Simulation summary

According to LDA, Rb2CuMnCl6 (rubidium copper manganese chloride) in P-3m1 (remark: another spin order may be lower) has a total magnetic moment of 4.0 μB per formula unit.

At the PBE level, ThOs3Al2 in P6/mmm shows a total magnetic moment of 0.00 μB per formula unit.

At the r²SCAN level, Zr6Ta4N5 (zirconium tantalum nitride) in Amm2 shows a total magnetic moment of 0.00 μB per formula unit.

At the SCAN+rVV10 level, CaCoPdGe2 (calcium cobalt palladium germanide) in I-4m2 (remark: other calculations of this phase find no net moment) shows a total magnetic moment of 1.18 μB per formula unit.

According to r²SCAN, Cs2PaMo3O12 in R-3m has a total magnetic moment of 0.99 μB per formula unit.

At the r²SCAN level, NaHgBi in P4/nmm shows a total magnetic moment of 0.00 μB per formula unit.

According to r²SCAN, Mo2TcNi3Si3 (molybdenum technetium nickel silicide) in Pnma (remark: the magnetic order is undecided) has a total magnetic moment of 0.00 μB per formula unit.

At the r²SCAN+D4 level, Bi2Te3 (bismuth telluride) in P-31c shows a total magnetic moment of 0.00 μB per formula unit.

According to r²SCAN, Ag2 Cu1 P1 Se4 in Pmn2_1 has a total magnetic moment of 0.00 μB per formula unit.

According to MS2, CeS in Fm-3m (remark: in its own antiferromagnetic order) has a total magnetic moment of 0.00 μB per formula unit.

According to r²SCAN, CrThN2 (chromium thorium nitride) in P4/mmm has a total magnetic moment of 0.00 μB per formula unit.

At the r²SCANh level, Na2AuSb (sodium gold antimonide) in Cmcm shows a total magnetic moment of 0.00 μB per formula unit.

According to PBE+U, Li5Ti2Ni5O12 (lithium titanium nickel oxide) in C2 (remark: another spin order may be lower) has a total magnetic moment of 1.01 μB per formula unit.

At the r²SCAN level, V2IrSi in Immm shows a total magnetic moment of 0.00 μB per formula unit.

According to r²SCAN+rVV10, Ag4SCl2 in Fd-3m has a total magnetic moment of 0.00 μB per formula unit.

At the PBE level, Be2Al2O5 in C2/c shows a total magnetic moment of 0.00 μB per formula unit.